Task: estimate the r²SCAN result for Sc$_{3}$IrZn$_{2}$ (I4/mmm, tetragonal).
Answer: unit cell volume 425.9 Å³ and number of atoms in the cell 24

Task: estimate the GGA-PBE result for NiCu4Zn5 (P4/mmm).
Answer: unit-cell volume 129.0 Å³, number of formula units Z 1 and volume per atom 12.90 Å³

Q: What does PET-OMat-S (machine-learned potential) give for AuTi$_{2}$As$_{3}$ (P$\bar{4}$m2, tetragonal)?
A: The unit-cell volume (6 atoms) is 106.1 Å³.

Task: estimate the r²SCAN result for Ni6Ge2Si (P-62m).
Answer: volume of the unit cell 103.9 Å³ and number of atoms in the cell 9

Task: estimate the GGA-PBE result for PdNi$_{2}$ (P$\bar{3}$m1, trigonal).
Answer: cell volume 37.83 Å³ and number of atoms in the cell 3

Q: What does r²SCAN give for SrNd$_{3}$Al$_{2}$O$_{7}$N (Amm2, orthorhombic)?
A: The cell volume V (28 atoms) is 345.2 Å³.

Task: estimate the r2SCAN+SOC result for Cu$_{2}$In$_{2}$S$_{3}$Te (C2, monoclinic).
Answer: cell volume 371.8 Å³ and number of formula units Z 2

Q: What does PET-MAD-S 1.6 (machine-learned potential) give for Cs₂AgInCl₆ double perovskite (Fm3̄m)?
A: The unit cell volume (Z = 4) is 1165 Å³ and the volume per atom is 29.12 Å³.